First-principles data

At the HSE06 level, a Pd interstitial in palladium iodate (space group No. 61) shows a (+2/+1) charge transition level above the VBM of 0.38 eV, a (+2/+1) charge transition level below the CBM of 2.48 eV, a (+1/0) charge transition level above the VBM of 1.86 eV, a (+1/0) charge transition level below the CBM of 0.99 eV, a (0/-1) charge transition level above the VBM of 2.59 eV and a (0/-1) charge transition level below the CBM of 0.27 eV.
According to r²SCAN, LiCe2O2S2 (space group No. 12) has a site-resolved magnetic moment (Ce) of 0.50 μ_B and a site-resolved magnetic moment (S) of -0.04 μ_B.
According to r²SCAN+U, FeAsO4 (space group P-1) (at 600 K) has an upper cut-off frequency enclosing 50% of the integrated spectral thermal conductivity κ(ω) of 56 cm^-1 and an upper cut-off frequency enclosing 90% of the integrated spectral thermal conductivity κ(ω) of 176 cm^-1.
According to HSE06 with spin–orbit coupling, InSnSe3 (space group No. 2) has a thermoelectric power of the undoped crystal at 300 K of 3 uV/K, a thermoelectric power of the undoped crystal at 600 K of 4 uV/K and a thermoelectric power of the undoped crystal at 900 K of 4 uV/K.